At the r2SCAN meta-GGA level, a C interstitial (C_i) in Ta6Ni16Ge3As4 in #139 shows a binding energy of one added C atom of 2.53 eV, a volume that one added C atom takes up of 0.8 Å³ and a change of the cell's net moment with one C atom added of 0.00 μB.